DFT results

crystal & space group & theory & result \\
\hline
MgGa & I41/a & DFT-r2SCAN & imaginary part of the interband dielectric function at 3 eV 15; imaginary part of the interband dielectric function at 5 eV 2.7 \\
MgPd$_{9}$Te$_{2}$ & P4/mmm & DFT-r2SCAN & imaginary part of the interband dielectric function at 3 eV 12; imaginary part of the interband dielectric function at 5 eV 5.8 \\
SrCa$_{2}$Mg$_{2}$ & P4/mbm & DFT-r2SCAN & imaginary part of the interband dielectric function at 0.5 eV 80; imaginary part of the interband dielectric function at 0.75 eV 41; imaginary part of the interband dielectric function at 1 eV 31; imaginary part of the interband dielectric function at 1.25 eV 17; imaginary part of the interband dielectric function at 1.5 eV 10; imaginary part of the interband dielectric function at 2 eV 8.2 \\
SrIrAl4 & Pmma & DFT-r2SCAN & imaginary part of the interband dielectric function at 0.5 eV 16; imaginary part of the interband dielectric function at 0.75 eV 11; imaginary part of the interband dielectric function at 1 eV 12; imaginary part of the interband dielectric function at 1.25 eV 11; imaginary part of the interband dielectric function at 1.5 eV 14; imaginary part of the interband dielectric function at 2 eV 22 \\